Calculated properties

Ba2RuH6 in Fm-3m
functional: DFT-HSE06
unit cell volume (36 atoms): 513.9 Å³
volume per atom: 14.27 Å³

Sb2O2Te in I4/mmm
functional: DFT-r2SCAN
unit cell volume (Z = 2): 186.9 Å³

SrCaIrPtSn4 in Amm2
functional: DFT-HSE06
unit cell volume (Z = 2): 375.6 Å³

AlBP2 in P-4m2
functional: PET-OMAD-S (machine-learned potential)
unit cell volume: 62.70 Å³
number of atoms in the cell: 4
volume per atom: 15.67 Å³